Computed values

According to HSE, mobile electrons in HoHO (F-43m) has a thermopower at 900 K for a doping level of 1e+18 cm⁻³ of -752 uV/K, a thermopower at 900 K for a doping level of 1e+19 cm⁻³ of -554 uV/K, a thermopower at 900 K for a doping level of 1e+20 cm⁻³ of -358 uV/K and a thermopower at 900 K for a doping level of 1e+21 cm⁻³ of -181 uV/K.